Simulation summary

- MnIr2 (Cm): r2SCAN+rVV10 maximum local magnetic moment 3.66 μ_B, magnetic polarization J 0.00 T, magnitude of the spin polarisation P at the Fermi energy 0.00 %, FM stabilisation energy against the most favourable competing order -337 meV per magnetic atom
- TiMo2In intermetallic (P42/mmc, no. 131): r2SCAN maximum local magnetic moment 0.31 μ_B, magnetic polarization J 0.00 T, magnitude of the spin polarisation P at the Fermi energy 0.00 %, FM stabilisation energy against the most favourable competing order -5 meV per magnetic atom
- Y8RuSi7O28 (Cm, no. 8): r2SCAN0 maximum local magnetic moment 1.07 μ_B, magnetic polarization J 0.04 T
- ruthenium tantalum oxide RuTaO4 (P-421m, no. 113): r2SCAN maximum local magnetic moment 0.47 μ_B, magnetic polarization J 0.00 T, FM stabilisation energy against the most favourable competing order -11.5 meV per magnetic atom